Calculated properties

We ran r²SCAN on Ni3Ga7 [Im-3m] and found that its unscreened plasma energy of free electrons is 4.93 eV, its lowest plasmon is 15.13 eV, its sunlight absorbed by an opaque piece is 38 %, its daylight through a 10 nm film is 13 % and its mean interband ε2 from 800 to 2500 nm is 33.

We ran r²SCAN on TaNbGaC [P6_3mc] and found that its unscreened plasma energy of free electrons is 4.76 eV, its least unscreened plasma energy over polarisations is 2.93 eV, its lowest plasmon is 21.08 eV, its sunlight absorbed by an opaque piece is 47 %, its daylight through a 10 nm film is 25 % and its width of hyperbolic range is 0.00 eV.

We ran r²SCAN on BaTa2Nb2O6 [P4/mmm] and found that its unscreened plasma energy of free electrons is 3.30 eV, its least unscreened plasma energy over polarisations is 2.97 eV, its lowest plasmon is 13.73 eV, its sunlight absorbed by an opaque piece is 62 %, its daylight through a 10 nm film is 34 % and its width of hyperbolic range is 0.00 eV.

We ran r²SCAN on Ti2Pd3Cu4 [C2/m] and found that its unscreened plasma energy of free electrons is 3.49 eV, its least unscreened plasma energy over polarisations is 3.00 eV, its lowest plasmon is 11.22 eV, its sunlight absorbed by an opaque piece is 43 %, its daylight through a 10 nm film is 16 % and its width of hyperbolic range is 0.00 eV.

When Sr3In2Ga2 [C2/m] is calculated with r²SCAN, the unscreened plasma energy of free electrons is 2.95 eV, the least unscreened plasma energy over polarisations is 1.38 eV, the lowest plasmon is 10.77 eV, the plasmonic quality −ε1/ε2 at 633 nm is 0.04, the sunlight absorbed by an opaque piece is 47 % and the daylight through a 10 nm film is 29 %.

We ran r²SCAN on Ba2In2Sn2As [C2/m] and found that its unscreened plasma energy of free electrons is 3.21 eV, its least unscreened plasma energy over polarisations is 0.96 eV, its lowest plasmon is 10.91 eV, its sunlight absorbed by an opaque piece is 46 %, its daylight through a 10 nm film is 28 % and its width of hyperbolic range is 0.06 eV.

We ran r²SCAN on MoPt6Cu [P4/mmm] and found that its unscreened plasma energy of free electrons is 3.89 eV, its least unscreened plasma energy over polarisations is 3.46 eV, its plasmonic quality −ε1/ε2 at 633 nm is 0.34, its sunlight absorbed by an opaque piece is 29 %, its daylight through a 10 nm film is 8 % and its width of hyperbolic range is 0.00 eV.

When AuBi2As [R-3m] is calculated with r2SCAN+rVV10, the unscreened plasma energy of free electrons is 9.01 eV, the least unscreened plasma energy over polarisations is 8.91 eV, the lowest plasmon is 15.38 eV, the plasmonic quality −ε1/ε2 at 633 nm is 2.1, the sunlight absorbed by an opaque piece is 12 % and the daylight through a 10 nm film is 15 %.

When PdAsSe3 [P2_1/m] is calculated with r2SCAN+rVV10, the unscreened plasma energy of free electrons is 3.12 eV, the least unscreened plasma energy over polarisations is 2.57 eV, the lowest plasmon is 19.37 eV, the sunlight absorbed by an opaque piece is 45 %, the daylight through a 10 nm film is 19 % and the width of hyperbolic range is 0.00 eV.

When YZr2InN [P4/mmm] is calculated with r²SCAN, the unscreened plasma energy of free electrons is 3.52 eV, the least unscreened plasma energy over polarisations is 3.34 eV, the lowest plasmon is 8.89 eV, the sunlight absorbed by an opaque piece is 48 %, the daylight through a 10 nm film is 18 % and the width of hyperbolic range is 0.00 eV.

We ran r²SCAN on Y3Cu2Au [P4/mmm] and found that its unscreened plasma energy of free electrons is 4.97 eV, its least unscreened plasma energy over polarisations is 4.61 eV, its lowest plasmon is 11.95 eV, its plasmonic quality −ε1/ε2 at 633 nm is 0.69, its sunlight absorbed by an opaque piece is 38 % and its daylight through a 10 nm film is 55 %.

When Ba2Mg3Zn4 [Cmce] is calculated with r²SCAN, the unscreened plasma energy of free electrons is 2.77 eV, the least unscreened plasma energy over polarisations is 2.63 eV, the lowest plasmon is 10.00 eV, the plasmonic quality −ε1/ε2 at 633 nm is 0.86, the sunlight absorbed by an opaque piece is 31 % and the daylight through a 10 nm film is 32 %.

When W7Co6 [R-3m] is calculated with r²SCAN, the unscreened plasma energy of free electrons is 2.54 eV, the least unscreened plasma energy over polarisations is 2.09 eV, the lowest plasmon is 22.90 eV, the plasmonic quality −ε1/ε2 at 633 nm is 0.02, the sunlight absorbed by an opaque piece is 36 % and the daylight through a 10 nm film is 15 %.

We ran r²SCAN on SrMg3In9 [C2/m] and found that its unscreened plasma energy of free electrons is 5.91 eV, its least unscreened plasma energy over polarisations is 5.54 eV, its lowest plasmon is 11.05 eV, its plasmonic quality −ε1/ε2 at 633 nm is 1.0, its sunlight absorbed by an opaque piece is 18 % and its daylight through a 10 nm film is 14 %.

We ran r²SCAN on Y4Mg3Bi [R-3m] and found that its unscreened plasma energy of free electrons is 3.19 eV, its least unscreened plasma energy over polarisations is 2.94 eV, its lowest plasmon is 11.92 eV, its plasmonic quality −ε1/ε2 at 633 nm is 0.34, its sunlight absorbed by an opaque piece is 42 % and its daylight through a 10 nm film is 29 %.

When Sr3IrZn [Pmmn] is calculated with r²SCAN, the unscreened plasma energy of free electrons is 3.22 eV, the least unscreened plasma energy over polarisations is 2.57 eV, the lowest plasmon is 7.29 eV, the sunlight absorbed by an opaque piece is 49 %, the daylight through a 10 nm film is 40 % and the width of hyperbolic range is 0.00 eV.

We ran r²SCAN on SrAu11Ga [C2/m] and found that its unscreened plasma energy of free electrons is 4.98 eV, its least unscreened plasma energy over polarisations is 4.43 eV, its plasmonic quality −ε1/ε2 at 633 nm is 1.1, its sunlight absorbed by an opaque piece is 30 %, its daylight through a 10 nm film is 37 % and its width of hyperbolic range is 0.00 eV.

When V3Mo7 [C2/m] is calculated with r²SCAN, the unscreened plasma energy of free electrons is 6.80 eV, the least unscreened plasma energy over polarisations is 6.64 eV, the lowest plasmon is 11.21 eV, the plasmonic quality −ε1/ε2 at 633 nm is 0.04, the sunlight absorbed by an opaque piece is 34 % and the daylight through a 10 nm film is 15 %.

When CaPd6Sb [P4/mmm] is calculated with r²SCAN, the unscreened plasma energy of free electrons is 3.91 eV, the least unscreened plasma energy over polarisations is 3.62 eV, the lowest plasmon is 9.95 eV, the plasmonic quality −ε1/ε2 at 633 nm is 0.16, the sunlight absorbed by an opaque piece is 40 % and the daylight through a 10 nm film is 21 %.

We ran r²SCAN on Ni5AuAl4 [P4/mmm] and found that its unscreened plasma energy of free electrons is 6.11 eV, its least unscreened plasma energy over polarisations is 5.67 eV, its lowest plasmon is 16.10 eV, its plasmonic quality −ε1/ε2 at 633 nm is 0.47, its sunlight absorbed by an opaque piece is 37 % and its daylight through a 10 nm film is 38 %.

When GdPt3 [Pm-3m] is calculated with r²SCAN, the unscreened plasma energy of free electrons is 4.94 eV, the lowest plasmon is 13.31 eV, the sunlight absorbed by an opaque piece is 45 %, the daylight through a 10 nm film is 12 % and the mean interband ε2 from 800 to 2500 nm is 13.

We ran r²SCAN on V3Mn [R-3m] and found that its unscreened plasma energy of free electrons is 3.78 eV, its lowest plasmon is 10.48 eV, its sunlight absorbed by an opaque piece is 37 %, its daylight through a 10 nm film is 14 %, its width of hyperbolic range is 0.00 eV and its mean interband ε2 from 800 to 2500 nm is 54.

When TiCoRuZn [F-43m] is calculated with r²SCAN, the unscreened plasma energy of free electrons is 3.23 eV, the lowest plasmon is 15.33 eV, the sunlight absorbed by an opaque piece is 42 %, the daylight through a 10 nm film is 18 % and the mean interband ε2 from 800 to 2500 nm is 41.

We ran r²SCAN on VNiAl [Cmcm] and found that its unscreened plasma energy of free electrons is 3.56 eV, its least unscreened plasma energy over polarisations is 3.07 eV, its lowest plasmon is 17.63 eV, its sunlight absorbed by an opaque piece is 43 %, its daylight through a 10 nm film is 21 % and its width of hyperbolic range is 0.00 eV.

We ran r²SCAN on Na3PtH4 [Cmcm] and found that its unscreened plasma energy of free electrons is 3.11 eV, its least unscreened plasma energy over polarisations is 1.39 eV, its lowest plasmon is 3.25 eV, its width of clear window above plasmon is 2.84 eV, its plasmonic quality −ε1/ε2 at 633 nm is 0.15 and its sunlight absorbed by an opaque piece is 61 %.

When CoGe [P6/mmm] is calculated with r²SCAN, the unscreened plasma energy of free electrons is 5.05 eV, the least unscreened plasma energy over polarisations is 2.33 eV, the lowest plasmon is 18.88 eV, the plasmonic quality −ε1/ε2 at 633 nm is 0.14, the sunlight absorbed by an opaque piece is 44 % and the daylight through a 10 nm film is 38 %.

When CaIr2GeSi [I4mm] is calculated with r²SCAN, the unscreened plasma energy of free electrons is 4.41 eV, the least unscreened plasma energy over polarisations is 4.02 eV, the lowest plasmon is 16.60 eV, the sunlight absorbed by an opaque piece is 50 %, the daylight through a 10 nm film is 30 % and the width of hyperbolic range is 0.00 eV.

We ran r²SCAN on NdSe2 [P4/nmm] and found that its unscreened plasma energy of free electrons is 5.14 eV, its least unscreened plasma energy over polarisations is 0.27 eV, its lowest plasmon is 8.64 eV, its sunlight absorbed by an opaque piece is 50 % and its width of hyperbolic range is 1.67 eV.

When Ti5NbRu6 [Immm] is calculated with r²SCAN, the unscreened plasma energy of free electrons is 4.40 eV, the least unscreened plasma energy over polarisations is 4.18 eV, the lowest plasmon is 10.81 eV, the sunlight absorbed by an opaque piece is 43 %, the daylight through a 10 nm film is 10 % and the width of hyperbolic range is 0.00 eV.

We ran r²SCAN on TaW4Cr [P4/mmm] and found that its unscreened plasma energy of free electrons is 6.47 eV, its least unscreened plasma energy over polarisations is 6.09 eV, its sunlight absorbed by an opaque piece is 37 %, its daylight through a 10 nm film is 17 %, its width of hyperbolic range is 0.00 eV and its mean interband ε2 from 800 to 2500 nm is 34.

When NbMo4Ir5 [P4/mmm] is calculated with r²SCAN, the unscreened plasma energy of free electrons is 7.26 eV, the least unscreened plasma energy over polarisations is 5.95 eV, the sunlight absorbed by an opaque piece is 34 %, the daylight through a 10 nm film is 11 %, the width of hyperbolic range is 0.00 eV and the mean interband ε2 from 800 to 2500 nm is 32.

When Ca2Pt6B [Fm-3m] is calculated with r²SCAN, the unscreened plasma energy of free electrons is 4.11 eV, the lowest plasmon is 13.61 eV, the plasmonic quality −ε1/ε2 at 633 nm is 0.17, the sunlight absorbed by an opaque piece is 41 %, the daylight through a 10 nm film is 20 % and the mean interband ε2 from 800 to 2500 nm is 24.